Calculated properties

Within GGA-PBE, NbV3In2B (space group Fd-3m) is found to have a conventional cell volume (Z = 16) of 1774 Å³.

ordered AlSe0.875S0.125 (space group Cm) was studied in MACE-MPA-0+D3(BJ) (machine-learned potential), where its conventional cell volume (32 atoms) equals 774.7 Å³.

HfCd (space group P4/nmm) was studied in GGA-PBEsol, where its conventional cell volume equals 82.70 Å³, its number of atoms in the cell equals 4 and its volume per atom equals 20.67 Å³.

ordered In0.4Ga0.4Al0.2Sb (space group R3m) was studied in GGA-PBEsol, where its conventional cell volume (hexagonal axes) equals 935.2 Å³ and its number of atoms in the cell equals 30.

Within r2SCAN meta-GGA, Ti5VC3N3 (space group C2/m) is found to have a conventional cell volume (Z = 2) of 230.4 Å³ and a volume per atom of 9.600 Å³.

Within r2SCAN+U, KNaMg2F6 (space group Fm-3m) is found to have a conventional cell volume of 488.4 Å³ and a number of formula units Z of 4.

α-Ca was studied in MACE-MPA-0 (machine-learned potential), where its conventional cell volume (4 atoms) equals 170.5 Å³.

Within r2SCAN meta-GGA, GeSiO4 (space group I-4) is found to have a conventional cell volume of 183.4 Å³ and a number of formula units Z of 2.

VRuRhZn (space group F-43m) was studied in r2SCAN meta-GGA, where its conventional cell volume equals 211.8 Å³, its number of atoms in the cell equals 16 and its volume per atom equals 13.24 Å³.

Within r2SCAN meta-GGA, TiMnSi (space group P-62m) is found to have a conventional cell volume (9 atoms) of 128.5 Å³.

Within GAM, Au2Al (space group Fmmm) is found to have a conventional cell volume (12 atoms) of 204.6 Å³.

GeBi2Sb2Te7 (space group P3m1) was studied in rev-vdW-DF2, where its conventional cell volume (Z = 1) equals 389.7 Å³ and its volume per atom equals 32.48 Å³.

Within r2SCAN meta-GGA, Ce3SnO8 (space group Pm-3m) is found to have a conventional cell volume of 154.2 Å³, a number of atoms in the cell of 12 and a volume per atom of 12.85 Å³.

Within r2SCAN+SOC, YPd2Sn (space group P63/mmc) is found to have a conventional cell volume of 161.1 Å³ and a number of formula units Z of 2.

Sr2NBr (space group P63/mmc) was studied in r2SCAN+rVV10, where its conventional cell volume equals 193.4 Å³, its number of formula units Z equals 2 and its volume per atom equals 24.17 Å³.

Au5Cu (space group P4/mmm) was studied in TM, where its conventional cell volume equals 96.75 Å³ and its number of formula units Z equals 1.